Simulation summary

1. Ag2WS4 (space group P-42m), at 300 K: r2SCAN+rVV10 lattice thermal conductivity along the a axis within a single 100 nm grain 1.9 W/m·K, κL along b in a single 100 nm grain 1.9 W/m·K, κL along c in a single 100 nm grain 0.64 W/m·K
2. AuGaTe2 (space group I-42d, No. 122): r²SCAN frequency of the lowest Γ-point optical mode (negative values denote imaginary frequencies) 19.68 cm^-1
3. CsRbSr2Bi2 (space group P4mm, No. 99): r2SCAN+rVV10 Bi 6p PDOS per atom integrated over occupied states 4.8, centre of gravity of the occupied Bi 6p states with respect to the top of the valence band -0.53 eV
4. AsTe(101) slab (space group P2_1/c, No. 14): r2SCAN+rVV10 surface formation energy 0.3 J m⁻²
5. SrCoGe2O6 (space group C2/c), (010) surface, ending in 2 O over Sr: r2SCAN+U mean of the two principal surface stresses (tension positive) 0.4 N/m
6. Sc3AsTe2(01-12) slab (space group R-3m, No. 166): r²SCAN (remark: on (01−12), N next to Sc, H to As and Sc) activation barrier Ea for dissociative adsorption of NH3(g) calculated with the r2SCAN functional 0.25 eV, NH3 dissociation barrier relative to the adsorbed molecule at the r2SCAN level 1.41 eV, r2SCAN transition-state energy for NH3 dissociation 0.254 eV
7. alpha-Bi2O3: SCAN+rVV10 calculated minimum direct energy gap 2.773 eV; vs observed: Bi2O3 (β, tetragonal, P-421c): band gap 2.58 eV
8. ScMg3Au2(001) slab (space group Pmc2_1, No. 26), outermost layer half a layer of Mg, subsurface Sc: r²SCAN vacuum work function 3.2 eV
9. Pd4Zn3Si (space group I4/mmm, No. 139): r²SCAN spectral extent of optical hyperbolicity 0.00 eV, average interband contribution to Im(ε) in the 800–2500 nm range 21
10. MgSeO4 (space group Cmcm, No. 63): r2SCAN+rVV10 ρ_calc 3.90 g/cm³, ΔE vs. competing phases -80 meV atom⁻¹, cohesive energy Ec 4.27 eV per atom
11. 10H-ZnS(21-30) slab (space group P6_3mc, No. 186), outermost layer Zn3S3, subsurface Zn4S4, from the bulk band edges: r²SCAN valence band maximum below the vacuum level 6.4 eV; vs observed: ZnS (phase not stated): surface ionisation energy 7.5 eV (photothreshold)
12. Sr2PdO3 (space group Immm, No. 71): r²SCAN stiffness coefficient c44 71.8 GPa, stiffness coefficient c55 43.1 GPa, stiffness coefficient c66 39.9 GPa
13. Mg5S3Se2 (space group Cm, No. 8): LDA calculated band-gap energy 2.5 eV
14. CrSnF5 (space group Immm, No. 71): r2SCAN+U F 2p PDOS per atom integrated over occupied states 5.6, centre of gravity of the occupied F 2p states with respect to the top of the valence band -4.45 eV
15. C2H6N2O2 (space group P2_1/c, No. 14): r2SCAN+rVV10 conduction-band effective mass 2.60 m_0
16. Ir3InAl2 (space group P4/mmm), neutral Ir vacancy (8-fold site), 24-atom cell, from the pure elements: HSE (remark: doubtful: it includes the strain energy of another functional's geometry) defect formation energy 2.1 eV